Na₁₀Fe₂O₇ (Cm) by r2SCAN => magnetic moment 0.0 Bohr magnetons per atom